Within r²SCAN, Pd7Sn8 (P2/m, no. 10) is found to have a conventional cell volume of 301.3 Å³ and a number of atoms in the cell of 15.
Li3Cr2O5 (P-1, no. 2) was studied in r2SCAN+U, where its conventional cell volume (20 atoms) equals 170.6 Å³.
Within PET-OMAD-S (machine-learned potential), NaBrF2 (P6_3/mmc, no. 194) is found to have a conventional cell volume of 145.8 Å³ and a number of formula units Z of 2.
Zr2Sn3S6Se4 (P3m1, no. 156) was studied in vdW-DF2, where its conventional cell volume (Z = 1) equals 402.9 Å³ and its volume per atom equals 26.86 Å³.
BaV3(BO3)4 (P1, no. 1) was studied in r2SCAN+U, where its conventional cell volume equals 209.8 Å³ and its number of formula units Z equals 1.
CrMn5Al2Si10 (P2, no. 3) was studied in r²SCAN, where its conventional cell volume (Z = 1) equals 210.8 Å³.
Ce3Ga3Ge2O10S3 (P-62c, no. 190) was studied in r²SCAN, where its conventional cell volume (Z = 2) equals 657.3 Å³ and its volume per atom equals 15.65 Å³.
chalcopyrite ZnSnAs2 was studied in r²SCAN, where its conventional cell volume (16 atoms) equals 404.6 Å³.
Within LDA, Na2HgTe2 (I4/mmm, no. 139) is found to have a conventional cell volume (10 atoms) of 329.7 Å³.
Within r²SCAN, BeAuScSe3 (P-3m1, no. 164) is found to have a conventional cell volume (12 atoms) of 270.6 Å³.
Ru3Ni2Cu (P3m1, no. 156) was studied in r²SCAN, where its conventional cell volume equals 74.70 Å³ and its number of formula units Z equals 1.
Within r²SCAN, La4CoSn (C2/m, no. 12) is found to have a conventional cell volume of 720.0 Å³ and a number of formula units Z of 4.
elpasolite Cs2LiYCl6 (Fm-3m, no. 225) was studied in PBEsol, where its conventional cell volume equals 1111 Å³ and its number of formula units Z equals 4.
Ag3RhBr6 (P2_1/c, no. 14) was studied in r²SCAN, where its conventional cell volume equals 493.8 Å³ and its number of formula units Z equals 2.
Within PET-OMat-S (machine-learned potential), TiNb2Ru3 (P4/mmm) is found to have a conventional cell volume (Z = 1) of 93.49 Å³.
HfTiO4 (R-3m) was studied in r²SCAN, where its conventional cell volume (hexagonal axes) equals 179.0 Å³ and its number of atoms in the cell equals 18.
LaMn2Sn2 (I4/mmm, no. 139) was studied in r²SCAN, where its conventional cell volume (10 atoms) equals 240.0 Å³ and its volume per atom equals 24.00 Å³.
Within PBEsol, Fe2Ni9Ge (P4/mmm, no. 123) is found to have a conventional cell volume of 128.8 Å³ and a number of formula units Z of 1.
InMoO4F (C2/m, no. 12) was studied in r²SCAN, where its conventional cell volume equals 477.2 Å³, its number of formula units Z equals 4 and its volume per atom equals 17.04 Å³.
YBr3 (Pm-3m, no. 221) was studied in PET-OMat-S (machine-learned potential), where its conventional cell volume (4 atoms) equals 174.2 Å³.
Within PET-OMat-S (machine-learned potential), AgHg2Cu3 (P-3m1, no. 164) is found to have a conventional cell volume (6 atoms) of 96.42 Å³.
CaPbSn2O6 (Pmm2, no. 25) was studied in SevenNet-l3i5 (machine-learned potential), where its conventional cell volume equals 140.4 Å³ and its number of atoms in the cell equals 10.
In6AlP4As3 (R3m, no. 160) was studied in GFN1-xTB (tight binding), where its conventional cell volume (hexagonal axes) equals 1100 Å³ and its number of formula units Z equals 3.
Within PBEsol, Y3Sc2 (C2/c, no. 15) is found to have a conventional cell volume (20 atoms) of 561.5 Å³.
BaSrAl2F10 (Imm2, no. 44) was studied in r²SCAN, where its conventional cell volume equals 416.9 Å³ and its number of formula units Z equals 2.
Ti2IrNiSi2 (Pmn2_1, no. 31) was studied in PBEsol, where its conventional cell volume equals 163.5 Å³, its number of atoms in the cell equals 12 and its volume per atom equals 13.63 Å³.
Within r2SCAN+rVV10, PbAt2 (P63mc) is found to have a conventional cell volume (6 atoms) of 267.2 Å³ and a volume per atom of 44.54 Å³.
Within PBE, Rb2MgBeF6 (Fm-3m, no. 225) is found to have a conventional cell volume (Z = 4) of 505.6 Å³ and a volume per atom of 12.64 Å³.
Within r²SCAN, CoPt2 (I4/mmm) is found to have a conventional cell volume (6 atoms) of 84.12 Å³.
Within r²SCAN, NaBaVO4 (P3m1, no. 156) is found to have a conventional cell volume of 214.6 Å³ and a number of formula units Z of 2.
PdTiS2 (P21/m) was studied in r2SCAN+rVV10, where its conventional cell volume (8 atoms) equals 139.2 Å³.
Within PBEsol, ordered BaHf0.5Zr0.5O3 (Fm-3m, no. 225) is found to have a conventional cell volume (40 atoms) of 578.0 Å³.